Compound; Symmetry; Method; Result
Ba3Zn9In2; Immm; r2SCAN; "free-carrier plasma energy without interband screening 3.48 eV; lowest bare plasma energy over all polarisations 2.96 eV; energy of the lowest plasmon mode 10.65 eV; plasmonic FOM (−Re ε/Im ε) at 633 nm 0.29; solar absorptivity of the opaque material 33 %; fraction of daylight transmitted by a 10-nm-thick film 20 %"
C3NS3Sc8; R-3m; r2SCAN; "free-carrier plasma energy without interband screening 2.58 eV; lowest bare plasma energy over all polarisations 2.26 eV; energy of the lowest plasmon mode 13.16 eV; solar absorptivity of the opaque material 66 %; fraction of daylight transmitted by a 10-nm-thick film 44 %; spectral width of the hyperbolic regime 0.00 eV"